DFT results

* Ca5 Ge2 Si1 in #140: r²SCAN E_hull 33 meV/atom, atomisation energy per atom 3.52 eV per atom, density of states at the Fermi level 0.21 per eV per atom, unrenormalised electronic heat capacity coefficient 4.08 mJ/(mol K²), density ρ 2.85 g/cm^3
* Ba2 O6 Re1 Yb1 in #225: r²SCAN E_hull 0.0 meV/atom, atomisation energy per atom 5.92 eV per atom, density of states at the Fermi level 0.52 per eV per atom, unrenormalised electronic heat capacity coefficient 12.2 mJ/(mol K²), density ρ 8.36 g/cm^3
* Au1 Cu6 Pd12 in #148: r²SCAN E_hull 19 meV/atom, atomisation energy per atom 4.07 eV per atom, density of states at the Fermi level 1.05 per eV per atom, unrenormalised electronic heat capacity coefficient 47.1 mJ/(mol K²), density ρ 11.52 g/cm^3, spin-orbit-corrected formation energy per atom -0.073 eV per atom
* Fe2 Pd5 in #15: r²SCAN E_hull 31 meV/atom, atomisation energy per atom 4.39 eV per atom, density of states at the Fermi level 0.62 per eV per atom, unrenormalised electronic heat capacity coefficient 10.22 mJ/(mol K²), density ρ 10.61 g/cm^3
* In2 Sb1 Ti5 in #139: r²SCAN E_hull 12 meV/atom, atomisation energy per atom 4.19 eV per atom, density of states at the Fermi level 0.80 per eV per atom, unrenormalised electronic heat capacity coefficient 15.12 mJ/(mol K²), density ρ 6.70 g/cm^3, spin-orbit-corrected formation energy per atom -0.349 eV per atom
* Ru2MoAl in P4/mmm: r²SCAN E_hull 35 meV/atom, atomisation energy per atom 5.85 eV per atom, density of states at the Fermi level 0.55 per eV per atom, unrenormalised electronic heat capacity coefficient 5.16 mJ/(mol K²), density ρ 9.71 g/cm^3
* Ag6 F12 Sb1 in #148: r²SCAN E_hull 34 meV/atom, atomisation energy per atom 3.20 eV per atom, density of states at the Fermi level 0.35 per eV per atom, unrenormalised electronic heat capacity coefficient 15.6 mJ/(mol K²), density ρ 5.51 g/cm^3, spin-orbit-corrected formation energy per atom -1.600 eV per atom
* Ag1 Ba1 Cu1 Sn2 in #119: r²SCAN E_hull 52 meV/atom, atomisation energy per atom 3.44 eV per atom, density of states at the Fermi level 0.37 per eV per atom, unrenormalised electronic heat capacity coefficient 4.30 mJ/(mol K²), density ρ 7.10 g/cm^3, spin-orbit-corrected formation energy per atom -0.374 eV per atom